Simulation summary

monoclinic In5NAs3Sb [Cm] by r2SCAN meta-GGA => mean nearest-neighbour distance of In 2.393 angstrom